Calculated properties

1. La2Cu5Si3 in No. 72: DFT-r2SCAN occupation n_5d per La atom 2.4, band center ε_5d − EF of occupied La states -2.55 eV, occupation n_4f per La atom 0.2, band center ε_4f − EF of occupied La states -1.99 eV, occupation n_3d per Cu atom 9.7, band center ε_3d − EF of occupied Cu states -3.28 eV
2. SbTe3 in No. 123: r2SCAN+rVV10 occupation n_5s per Sb atom 1.9, band center ε_5s − EF of occupied Sb states -9.17 eV, occupation n_5p per Sb atom 3.0, band center ε_5p − EF of occupied Sb states -3.26 eV, occupation n_5s per Te atom 1.9, band center ε_5s − EF of occupied Te states -11.75 eV
3. LiAgCu2O2 in Ibam: DFT-r2SCAN occupation n_4d per Ag atom 9.8, centroid of the occupied Ag 4d PDOS (E_VBM = 0) -4.21 eV, occupation n_3d per Cu atom 9.6, centroid of the occupied Cu 3d PDOS (E_VBM = 0) -2.08 eV, occupation n_2p per O atom 5.2, centroid of the occupied O 2p PDOS (E_VBM = 0) -4.64 eV
4. Ba2ThTcO6 in Fm-3m: DFT-r2SCAN occupation n_5p per Ba atom 5.9, centroid of the occupied Ba 5p PDOS (E_VBM = 0) -12.82 eV, occupation n_6d per Th atom 1.6, centroid of the occupied Th 6d PDOS (E_VBM = 0) -4.14 eV, occupation n_5f per Th atom 0.8, centroid of the occupied Th 5f PDOS (E_VBM = 0) -3.17 eV
5. OsSi4As4 in No. 1: DFT-r2SCAN occupation n_5d per Os atom 7.3, centroid of the occupied Os 5d PDOS (E_VBM = 0) -2.19 eV, occupation n_3p per Si atom 2.5, occupation n_4s per As atom 1.5, centroid of the occupied As 4s PDOS (E_VBM = 0) -11.26 eV, occupation n_4p per As atom 3.5
6. SrCaHgAs2 in Cmc21: r2SCAN+rVV10 occupation n_5d per Hg atom 9.9, centroid of the occupied Hg 5d PDOS (E_VBM = 0) -7.54 eV, occupation n_4s per As atom 1.8, centroid of the occupied As 4s PDOS (E_VBM = 0) -10.51 eV, occupation n_4p per As atom 4.7, centroid of the occupied As 4p PDOS (E_VBM = 0) -2.06 eV
7. V6Cr5Rh in No. 71: DFT-r2SCAN occupation n_3d per V atom 3.9, band center ε_3d − EF of occupied V states -1.73 eV, occupation n_3d per Cr atom 5.2, band center ε_3d − EF of occupied Cr states -1.69 eV, occupation n_4d per Rh atom 8.2, band center ε_4d − EF of occupied Rh states -3.79 eV
8. ScRh6SiAs3 in No. 187: DFT-r2SCAN occupation n_3d per Sc atom 1.8, band center ε_3d − EF of occupied Sc states -2.82 eV, occupation n_4d per Rh atom 8.3, band center ε_4d − EF of occupied Rh states -3.07 eV, occupation n_3p per Si atom 2.7, band center ε_3p − EF of occupied Si states -4.82 eV
9. Fe7Ga3 in No. 12: DFT-r2SCAN occupation n_3d per Fe atom 6.8, band center ε_3d − EF of occupied Fe states -2.73 eV, occupation n_4s per Ga atom 1.2, band center ε_4s − EF of occupied Ga states -7.53 eV, occupation n_4p per Ga atom 2.7, band center ε_4p − EF of occupied Ga states -4.08 eV
10. CuCdPu2O8 in No. 65: r2SCAN+U occupation n_5f per Pu atom 4.7, centroid of the occupied Pu 5f PDOS (E_VBM = 0) -1.95 eV, occupation n_2p per O atom 4.6, centroid of the occupied O 2p PDOS (E_VBM = 0) -2.78 eV
11. Ba3Ir3In in No. 63: DFT-r2SCAN occupation n_5p per In atom 2.4, band center ε_5p − EF of occupied In states -2.55 eV
12. PuNi in No. 63: DFT-r2SCAN occupation n_6d per Pu atom 2.5, band center ε_6d − EF of occupied Pu states -2.36 eV, occupation n_5f per Pu atom 5.3, band center ε_5f − EF of occupied Pu states -1.19 eV, occupation n_3d per Ni atom 8.8, band center ε_3d − EF of occupied Ni states -2.14 eV
13. CuTa4Te4Se4 in No. 216: DFT-r2SCAN occupation n_5p per Te atom 4.4, band center ε_5p − EF of occupied Te states -2.62 eV, occupation n_4p per Se atom 4.3, band center ε_4p − EF of occupied Se states -3.50 eV
14. AuBiSb2 in No. 12: r2SCAN+rVV10 occupation n_5s per Sb atom 1.7, band center ε_5s − EF of occupied Sb states -9.40 eV, occupation n_5p per Sb atom 3.3, band center ε_5p − EF of occupied Sb states -3.44 eV
15. C6H14Cl4N4 in Pnnm: r2SCAN+rVV10 occupation n_3p per Cl atom 5.7, centroid of the occupied Cl 3p PDOS (E_VBM = 0) -1.02 eV
16. Tl2Pb2Ge2O7 in P-3m1: DFT-r2SCAN occupation n_6p per Pb atom 1.2, centroid of the occupied Pb 6p PDOS (E_VBM = 0) -2.51 eV, occupation n_4s per Ge atom 0.5, centroid of the occupied Ge 4s PDOS (E_VBM = 0) -7.15 eV, occupation n_4p per Ge atom 1.0, centroid of the occupied Ge 4p PDOS (E_VBM = 0) -4.01 eV
17. PdInGa in No. 62: DFT-r2SCAN occupation n_4s per Ga atom 1.1, band center ε_4s − EF of occupied Ga states -6.62 eV, occupation n_4p per Ga atom 2.1, band center ε_4p − EF of occupied Ga states -3.98 eV
18. Pd3Au2Ga8 in No. 65: DFT-r2SCAN occupation n_4p per Ga atom 2.0, band center ε_4p − EF of occupied Ga states -4.03 eV
19. WNi9Ge2 in P4/mmm: DFT-r2SCAN occupation n_4p per Ge atom 3.1, band center ε_4p − EF of occupied Ge states -5.14 eV
20. Ga2TaNb2S6 in No. 155: r2SCAN+rVV10 occupation n_3p per S atom 4.4, band center ε_3p − EF of occupied S states -3.82 eV
21. C8H7NdO9 in No. 2: r2SCAN+rVV10 occupation n_5d per Nd atom 1.1, centroid of the occupied Nd 5d PDOS (E_VBM = 0) -3.97 eV, occupation n_1s per H atom 0.5, centroid of the occupied H 1s PDOS (E_VBM = 0) -5.49 eV, occupation n_2p per C atom 2.2, centroid of the occupied C 2p PDOS (E_VBM = 0) -4.82 eV
22. NaIn(SeO4)2 in No. 12: DFT-r2SCAN occupation n_5s per In atom 0.5, centroid of the occupied In 5s PDOS (E_VBM = 0) -6.03 eV, occupation n_5p per In atom 0.7, centroid of the occupied In 5p PDOS (E_VBM = 0) -4.64 eV, occupation n_4p per Se atom 1.4, centroid of the occupied Se 4p PDOS (E_VBM = 0) -5.36 eV
23. ZnPdPt2O6 in No. 65: DFT-r2SCAN occupation n_3d per Zn atom 10, centroid of the occupied Zn 3d PDOS (E_VBM = 0) -5.66 eV, occupation n_4d per Pd atom 8.5, centroid of the occupied Pd 4d PDOS (E_VBM = 0) -2.66 eV, occupation n_5d per Pt atom 7.6, centroid of the occupied Pt 5d PDOS (E_VBM = 0) -4.35 eV
24. CuZnSn in No. 216: DFT-r2SCAN occupation n_3d per Cu atom 9.7, band center ε_3d − EF of occupied Cu states -3.80 eV, occupation n_3d per Zn atom 10, band center ε_3d − EF of occupied Zn states -7.60 eV, occupation n_5s per Sn atom 1.7, band center ε_5s − EF of occupied Sn states -7.58 eV